## Pt2Zn4GaAl (P-6m2)
r²SCAN results
ratio of absorption cross-section to particle volume for a small sphere suspended in water at wavelengths of 400 to 700 nm: 13 μm²/μm³
ratio of absorption cross-section to particle volume for a small sphere suspended in water at wavelengths of 700 to 1350 nm: 7.6 μm²/μm³

## TcPt3 (I4/mmm, no. 139)
r²SCAN results
ratio of absorption cross-section to particle volume for a small sphere suspended in water at wavelengths of 400 to 700 nm: 7.7 μm²/μm³
ratio of absorption cross-section to particle volume for a small sphere suspended in water at wavelengths of 700 to 1350 nm: 1.7 μm²/μm³

## BaPd5Bi2 (Immm, no. 71)
r²SCAN results
ratio of absorption cross-section to particle volume for a small sphere suspended in water at wavelengths of 400 to 700 nm: 23 μm²/μm³
ratio of absorption cross-section to particle volume for a small sphere suspended in water at wavelengths of 700 to 1350 nm: 6.5 μm²/μm³

## Ba2ZnSn3 (Fmmm)
r²SCAN results
ratio of absorption cross-section to particle volume for a small sphere suspended in water at wavelengths of 400 to 700 nm: 15 μm²/μm³
ratio of absorption cross-section to particle volume for a small sphere suspended in water at wavelengths of 700 to 1350 nm: 6.9 μm²/μm³

## Sr2Ag3InGe4 (P-4m2)
r²SCAN results
ratio of absorption cross-section to particle volume for a small sphere suspended in water at wavelengths of 400 to 700 nm: 17 μm²/μm³
ratio of absorption cross-section to particle volume for a small sphere suspended in water at wavelengths of 700 to 1350 nm: 7.3 μm²/μm³

## In5Bi2 (C2/m, no. 12)
r2SCAN+rVV10 results
ratio of absorption cross-section to particle volume for a small sphere suspended in water at wavelengths of 400 to 700 nm: 8.1 μm²/μm³
ratio of absorption cross-section to particle volume for a small sphere suspended in water at wavelengths of 700 to 1350 nm: 2.4 μm²/μm³

## Sc2FeNiC (P4/mmm)
r²SCAN results
ratio of absorption cross-section to particle volume for a small sphere suspended in water at wavelengths of 400 to 700 nm: 17 μm²/μm³
ratio of absorption cross-section to particle volume for a small sphere suspended in water at wavelengths of 700 to 1350 nm: 7.3 μm²/μm³

## AgAuIn2Se4 (I-42m, no. 121)
r2SCAN+rVV10 results
ratio of absorption cross-section to particle volume for a small sphere suspended in water at wavelengths of 400 to 700 nm: 7.7 μm²/μm³
ratio of absorption cross-section to particle volume for a small sphere suspended in water at wavelengths of 700 to 1350 nm: 3.3 μm²/μm³

## Sr2Ir4InGe3 (P-4m2, no. 115)
r²SCAN results
ratio of absorption cross-section to particle volume for a small sphere suspended in water at wavelengths of 400 to 700 nm: 20 μm²/μm³
ratio of absorption cross-section to particle volume for a small sphere suspended in water at wavelengths of 700 to 1350 nm: 5.3 μm²/μm³

## KNp2Se6 (Immm, no. 71)
r2SCAN+rVV10 results
ratio of absorption cross-section to particle volume for a small sphere suspended in water at wavelengths of 400 to 700 nm: 4.7 μm²/μm³
ratio of absorption cross-section to particle volume for a small sphere suspended in water at wavelengths of 700 to 1350 nm: 2.9 μm²/μm³

## LaYRh2In4 (Amm2, no. 38)
r²SCAN results
ratio of absorption cross-section to particle volume for a small sphere suspended in water at wavelengths of 400 to 700 nm: 14 μm²/μm³
ratio of absorption cross-section to particle volume for a small sphere suspended in water at wavelengths of 700 to 1350 nm: 6.7 μm²/μm³

## MnRh5Ga4 (P4/mmm, no. 123)
r²SCAN results
ratio of absorption cross-section to particle volume for a small sphere suspended in water at wavelengths of 400 to 700 nm: 15 μm²/μm³
ratio of absorption cross-section to particle volume for a small sphere suspended in water at wavelengths of 700 to 1350 nm: 5.7 μm²/μm³